Simulation summary

Ba$_{6}$Sc$_{2}$Al$_{4}$O$_{15}$ (barium scandium aluminum oxide) [P2/c, monoclinic]
functional: r2SCAN meta-GGA
energy above the convex hull: 0.0 meV per atom
cohesive energy per atom: 6.18 eV/atom
density ρ: 5.19 g/cm³

LiAgMgF4 [Imma]
functional: r2SCAN meta-GGA
energy above the convex hull: 82 meV per atom
cohesive energy per atom: 4.19 eV/atom
density ρ: 4.08 g/cm³

Nd$_{3}$AlS$_{6}$ (neodymium aluminum sulfide) [Cmc2$_{1}$, orthorhombic]
functional: r²SCAN+rVV10
remark: 4f levels left out
energy above the convex hull: 16 meV per atom
density ρ: 4.40 g/cm³

LaSiBO5 [P31]
functional: r2SCAN meta-GGA
energy above the convex hull: 0.0 meV per atom
cohesive energy per atom: 6.87 eV/atom
density ρ: 4.64 g/cm³